First-principles data

formula & space group & system & method & order–disorder transition temperature from an MLIP-based cluster expansion [K] & anti-site defect concentration at T = 1000 K (MLIP-trained CE) [%] & energy of ordering from the cluster expansion of a machine-learned force field [meV/atom] \\
\hline
tetragonal ScZrBi & No. 139 & pair: Sc Zr & PET-MAD, in a cluster expansion on structures that the potential relaxed and DFT didn't & 2060 & 5.2 & 81 \\